1. IrMnNi$_{4}$ (Cmmm, orthorhombic): DFT (r2SCAN) Mn-3d N(E$_{F}$) per eV per Mn atom 0.34, Ni-3d N(E$_{F}$) per eV per Ni atom 0.80, Ir-5d N(E$_{F}$) per eV per Ir atom 0.74
2. Au$_{4}$La$_{2}$MgSn$_{3}$ (P-4m2, tetragonal): DFT (r2SCAN) La-5d N(E$_{F}$) per eV per La atom 0.66, La-4f N(E$_{F}$) per eV per La atom 0.099, Au-5d N(E$_{F}$) per eV per Au atom 0.068, Sn-5s N(E$_{F}$) per eV per Sn atom 0.022, Sn-5p N(E$_{F}$) per eV per Sn atom 0.28
3. As$_{2}$BiPd (C2/m, monoclinic): DFT (r2SCAN) Pd-4d N(E$_{F}$) per eV per Pd atom 0.21, Bi-6s N(E$_{F}$) per eV per Bi atom 0.029, Bi-6p N(E$_{F}$) per eV per Bi atom 0.59, As-4s N(E$_{F}$) per eV per As atom 0.026, As-4p N(E$_{F}$) per eV per As atom 0.16
4. Mn$_{3}$Zn$_{5}$ (Cmmm, orthorhombic): DFT (r2SCAN) Mn-3d N(E$_{F}$) per eV per Mn atom 0.61, Zn-3d N(E$_{F}$) per eV per Zn atom 0.009
5. In$_{3}$LaRhZn (Pmma, orthorhombic): DFT (r2SCAN) La-5d N(E$_{F}$) per eV per La atom 0.54, La-4f N(E$_{F}$) per eV per La atom 0.075, Rh-4d N(E$_{F}$) per eV per Rh atom 0.32, Zn-3d N(E$_{F}$) per eV per Zn atom 0.012, In-5s N(E$_{F}$) per eV per In atom 0.018, In-5p N(E$_{F}$) per eV per In atom 0.29
6. GaPt$_{2}$ScSr (I-4m2, tetragonal): DFT (r2SCAN) Sr-4d N(E$_{F}$) per eV per Sr atom 0.47, Sc-3d N(E$_{F}$) per eV per Sc atom 0.68, Pt-5d N(E$_{F}$) per eV per Pt atom 0.20, Ga-4s N(E$_{F}$) per eV per Ga atom 0.055, Ga-4p N(E$_{F}$) per eV per Ga atom 0.67
7. In$_{9}$KNi$_{2}$ (P6/mmm, hexagonal): DFT (r2SCAN) Ni-3d N(E$_{F}$) per eV per Ni atom 0.42, In-5s N(E$_{F}$) per eV per In atom 0.12, In-5p N(E$_{F}$) per eV per In atom 0.17
8. Mg$_{5}$Ni$_{2}$Y$_{4}$ (P2/m, monoclinic): DFT (r2SCAN) Y-4d N(E$_{F}$) per eV per Y atom 1.08, Ni-3d N(E$_{F}$) per eV per Ni atom 0.26
9. Y3Ga2Ge3 (I4cm): DFT (r2SCAN) Y-4d N(E$_{F}$) per eV per Y atom 0.44, Ga-4s N(E$_{F}$) per eV per Ga atom 0.068, Ga-4p N(E$_{F}$) per eV per Ga atom 0.21, Ge-4s N(E$_{F}$) per eV per Ge atom 0.022, Ge-4p N(E$_{F}$) per eV per Ge atom 0.41
10. LaNiPdSi2 (I-4m2): DFT (r2SCAN) La-5d N(E$_{F}$) per eV per La atom 0.70, La-4f N(E$_{F}$) per eV per La atom 0.070, Ni-3d N(E$_{F}$) per eV per Ni atom 0.90, Pd-4d N(E$_{F}$) per eV per Pd atom 0.34, Si-3p N(E$_{F}$) per eV per Si atom 0.38
11. La2MgPd4Al3 (P-4m2): DFT (r2SCAN) La-5d N(E$_{F}$) per eV per La atom 1.15, La-4f N(E$_{F}$) per eV per La atom 0.11, Pd-4d N(E$_{F}$) per eV per Pd atom 0.22, Al-3p N(E$_{F}$) per eV per Al atom 0.84
12. InTi$_{5}$Zn$_{2}$ (I4/mmm, tetragonal): DFT (r2SCAN) Ti-3d N(E$_{F}$) per eV per Ti atom 0.76, Zn-3d N(E$_{F}$) per eV per Zn atom 0.011, In-5s N(E$_{F}$) per eV per In atom 0.012, In-5p N(E$_{F}$) per eV per In atom 0.23
13. Nb$_{4}$Se$_{8}$Sn (C2/m, monoclinic): r2SCAN+rVV10 Sn-5s N(E$_{F}$) per eV per Sn atom 0.016, Sn-5p N(E$_{F}$) per eV per Sn atom 0.21, Nb-4d N(E$_{F}$) per eV per Nb atom 1.11, Se-4p N(E$_{F}$) per eV per Se atom 0.16
14. Al$_{2}$CoIr$_{2}$MnZr$_{2}$ (P-4m2, tetragonal): DFT (r2SCAN) Zr-4d N(E$_{F}$) per eV per Zr atom 0.26, Mn-3d N(E$_{F}$) per eV per Mn atom 0.40, Co-3d N(E$_{F}$) per eV per Co atom 0.18, Ir-5d N(E$_{F}$) per eV per Ir atom 0.20, Al-3p N(E$_{F}$) per eV per Al atom 0.18
15. Au$_{6}$CuGa$_{2}$ (C2/m, monoclinic): DFT (r2SCAN) Cu-3d N(E$_{F}$) per eV per Cu atom 0.096, Au-5d N(E$_{F}$) per eV per Au atom 0.093, Ga-4s N(E$_{F}$) per eV per Ga atom 0.15, Ga-4p N(E$_{F}$) per eV per Ga atom 0.35
16. Au$_{5}$PdZn$_{2}$ (Pbam, orthorhombic): DFT (r2SCAN) Pd-4d N(E$_{F}$) per eV per Pd atom 0.31, Au-5d N(E$_{F}$) per eV per Au atom 0.12, Zn-3d N(E$_{F}$) per eV per Zn atom 0.003
17. NiAuSn2 (P-3m1): DFT (r2SCAN) Ni-3d N(E$_{F}$) per eV per Ni atom 0.67, Au-5d N(E$_{F}$) per eV per Au atom 0.15, Sn-5s N(E$_{F}$) per eV per Sn atom 0.067, Sn-5p N(E$_{F}$) per eV per Sn atom 0.40
18. Y2ScGaN (P4/mmm): DFT (r2SCAN) Y-4d N(E$_{F}$) per eV per Y atom 0.61, Sc-3d N(E$_{F}$) per eV per Sc atom 0.84, Ga-4s N(E$_{F}$) per eV per Ga atom 0.002, Ga-4p N(E$_{F}$) per eV per Ga atom 0.015, N-2p N(E$_{F}$) per eV per N atom 0.031
19. MgO$_{2}$Pt (Cmmm, orthorhombic): DFT (r2SCAN) Pt-5d N(E$_{F}$) per eV per Pt atom 0.93, O-2p N(E$_{F}$) per eV per O atom 0.25
20. IrPdSn$_{4}$ (P4/mmm, tetragonal): DFT (r2SCAN) Ir-5d N(E$_{F}$) per eV per Ir atom 0.29, Pd-4d N(E$_{F}$) per eV per Pd atom 0.16, Sn-5s N(E$_{F}$) per eV per Sn atom 0.083, Sn-5p N(E$_{F}$) per eV per Sn atom 0.23
21. Na2TlHgCl6 (R3): r2SCAN+rVV10 Tl-6s N(E$_{F}$) per eV per Tl atom 1.23, Tl-6p N(E$_{F}$) per eV per Tl atom 0.012, Hg-5d N(E$_{F}$) per eV per Hg atom 0.043, Cl-3p N(E$_{F}$) per eV per Cl atom 0.27
22. Al$_{3}$GaIrSr (Pmma, orthorhombic): DFT (r2SCAN) Sr-4d N(E$_{F}$) per eV per Sr atom 0.26, Ir-5d N(E$_{F}$) per eV per Ir atom 0.24, Ga-4s N(E$_{F}$) per eV per Ga atom 0.014, Ga-4p N(E$_{F}$) per eV per Ga atom 0.28, Al-3p N(E$_{F}$) per eV per Al atom 0.22
23. Zr4GeSb (P4/mcc): DFT (r2SCAN) Zr-4d N(E$_{F}$) per eV per Zr atom 0.48, Ge-4s N(E$_{F}$) per eV per Ge atom 0.006, Ge-4p N(E$_{F}$) per eV per Ge atom 0.081, Sb-5s N(E$_{F}$) per eV per Sb atom 0.007, Sb-5p N(E$_{F}$) per eV per Sb atom 0.069
24. Ag$_{2}$IrMg$_{4}$ (R-3m, rhombohedral): DFT (r2SCAN) Ir-5d N(E$_{F}$) per eV per Ir atom 0.47, Ag-4d N(E$_{F}$) per eV per Ag atom 0.023